Zr2Cu2SiGeP2 (P-4m2), 1 + 1 superlattice
functional: HSE06 hybrid DFT
N(E) within ~0.4 eV of EF: 0.126 states/eV per atom

tetragonal CoRhPt4Al6 (I4/mmm, tetragonal)
functional: BEEF-vdW
N(E) within ~0.4 eV of EF: 0.400 states/eV per atom

CaTi4O8 (R-3m)
functional: DFT-LDA
N(E) within ~0.4 eV of EF: 0.574 states/eV per atom

HfRh3 (R-3m)
functional: DFT-LDA
N(E) within ~0.4 eV of EF: 0.946 states/eV per atom

Pt7Ag2 (P-31m), Pd substituting for Pt (next to 6 Ag and 6 Pt), 1 in 21
functional: DFT (PBEsol)
N(E) within ~0.4 eV of EF: 1.105 states/eV per atom

Te3As4 (R-3m), P substituting for As (3-fold site), 1 in 16
functional: HSE12
remark: doubtful
N(E) within ~0.4 eV of EF: 0.161 states/eV per atom

Sc3Hf9Al22Ga2 (P1), far pair
functional: MS1
N(E) within ~0.4 eV of EF: 0.346 states/eV per atom

tetragonal ScFeSi (P4/nmm, tetragonal)
functional: AM05
N(E) within ~0.4 eV of EF: 0.797 states/eV per atom

hexagonal Ti4AgC3 (P63/mmc, hexagonal)
functional: OFR2
N(E) within ~0.4 eV of EF: 0.453 states/eV per atom

BaMnGa2Ge (P2/m), As substituting for Ge, 1 in 6
functional: r²SCAN+rVV10
N(E) within ~0.4 eV of EF: 0.404 states/eV per atom

triclinic Sn2Si4C3Ge3 (P1, triclinic), neutral Si on the Sn site (Si_Sn) (next to 1 C), 24 atoms/cell
functional: optB88-vdW
N(E) within ~0.4 eV of EF: 0.158 states/eV per atom

hexagonal Zr3Rh2AuAl3 (P-62m, hexagonal), neutral vacancy on the Al sublattice (V_Al), 27 atoms/cell
functional: HSE06 hybrid DFT
N(E) within ~0.4 eV of EF: 0.327 states/eV per atom